DFT results

| Compound | Space group | Case | Functional | Remark | Result |
|---|---|---|---|---|---|
| Ba2AuGaN | P21/m | - | r2SCAN+rVV10 | - | ⟨V_Bader⟩(Ba) 28.2 Å³; ⟨V_Bader⟩(Au) 36.9 Å³; ⟨V_Bader⟩(Ga) 19.1 Å³; ⟨V_Bader⟩(N) 18.8 Å³ |
| LuTlSe2 | R-3m | - | r2SCAN | - | calculated bandgap 1.31 eV |
| Pt₂CoIrSc₄ | R3̄m | fixed Sc₄IrCoNi₂ cell | PBEsol+DMFT | - | largest persistent d-electron local moment in the paramagnet 0.573 Bohr magnetons; maximum equal-time d-shell moment 1.473 Bohr magnetons; quasi-particle mass in units of the bare band mass 1.431 |
| CuPt₂Sc | I4/mmm | - | PBEsol | - | intrinsic resistivity at 300 K 8.5 μΩ-cm |
| TcI₂F₂ | Immm | - | r2SCAN+rVV10 shifted to the HSE06 gap | - | calculated onset–gap separation (E_onset − E_gap) 0.35 eV; direct absorption onset at α = 10 μm⁻¹ 2.73 eV; direct-transition absorption coefficient α(589 nm) 0.87 per μm; ideal solar cell efficiency for a 0.5 μm thick absorber with direct absorption only 16.7 % |
| Fm-3m Ag(100) on P21/c LaVO4(011) | - | - | r2SCAN+rVV10 | this method failed a lab check: work of separation | ideal work of separation (W_sep) 0.468 J m⁻² |
| Mn₆VTi₅ | Immm | - | r2SCAN | - | logarithmic derivative of the magnetic moment with respect to volume 4.01; K 69.2 GPa |
| Mo₂InYO₈ | P3̄m1 | - | r2SCAN+U | - | Pugh's ductility index (B/G) 2.48; longitudinal sound velocity v_L 3.72 km s⁻¹; S-wave velocity V_S 1.90 km s⁻¹; mean sound velocity v_m 2.13 km s⁻¹; Debye temperature 237 K; theoretical minimum κ_L 0.58 W/m·K |
| Sr4CuTi3O12 | Im-3m | - | r2SCAN | - | average Bader charge of Sr 1.63 e; average Bader charge of Cu 1.52 e; average Bader charge of Ti 2.32 e; average Bader charge of O -1.25 e |
| Sn₂In₂CuAgS₈ | Imm2 | T/K = 300 | r2SCAN | - | κ_L,a 1.6 W/m·K; lattice thermal conductivity along the b axis 1.1 W/m·K; c-axis phonon thermal conductivity k_ph 1.4 W/m·K |
| LaMn2Al2C | P4/mmm | neutral La vacancy, 24-atom cell | r2SCAN | doubtful: the cell may not be fully relaxed | net spin magnetic moment per cell 17.52 Bohr magnetons; largest local magnetic moment (spin contribution) 2.517 Bohr magnetons |
| Sr₅Sb₃ | P6₃/mcm | - | r2SCAN+rVV10 | - | total spin moment (SOC included) 0.96 μB per formula unit |